With GFN1-xTB (tight binding), we obtain for orthorhombic AlB4N5 (space group Imm2) a volume of 7 Å³ per atom.

With r²SCAN, we obtain for monoclinic Sr3Cu2In3 intermetallic (space group C2/m) a resistivity times mean free path along worst axis of 39.2 ×10⁻¹⁶ Ω m².

With PBEsol, we obtain for tetragonal InGa2P3 (indium gallium phosphide) (space group I-4m2) a volume of 22 Å³ per atom.

Calculations on YPd2Ga (space group P63/mmc) (at 9 GPa) with HSE06 yield a lowest optical phonon at the zone centre (negative if imaginary) of 75.15 cm⁻¹.

Calculations on TlCoCl3 (space group P63/mmc) with PBEsol+DMFT yield a largest lasting moment of a d shell in the paramagnet of 2.839 μB and a largest instantaneous moment of a d shell of 2.869 μB.

With r²SCAN, we obtain for tetragonal Ca5Ga3 intermetallic (space group I4/mcm) (remark: the magnetic order is undecided) a largest atomic moment of 0.08 μB, a magnetisation of 0.01 T, a size of the spin polarisation at Fermi level of 12 % and a lead of parallel spins over the best other order of 4 meV per magnetic atom.

With r²SCAN, we obtain for tetragonal Ba2MgAg4In3 intermetallic (space group P-4m2) a volume of 27 Å³ per atom.

With SevenNet-0 (machine-learned potential), we obtain for HgZn4Te5 (space group I-4m2) (at 2 GPa) a lowest optical phonon at the zone centre (negative if imaginary) of 23.41 cm⁻¹.

Calculations on triclinic Bi2Cl2I3Br (space group P1) with PET-OMat-S+D3(BJ) (machine-learned potential) (remark: without LO-TO splitting) yield a highest zone-center phonon of 203 cm⁻¹.

Calculations on monoclinic CoV2O10P2 (space group P2_1/c) with r²SCAN+U yield a magnetic moment of 0.0 μB per atom.

With rVV10, we obtain for a free-standing 2D crystal of monoclinic TiGeTe6 (space group C2/m) (2-layer slab) a cleavage energy of 0.4 J/m².

With r²SCAN+rVV10 with HSE06 band edges, we obtain for SrMg2As2 (0001) [P-3m1] on a WSe2 (0001) [P6_3/mmc] substrate a valence offset (film less substrate) of 0.951 eV and a conduction offset (film less substrate) of 1.39 eV.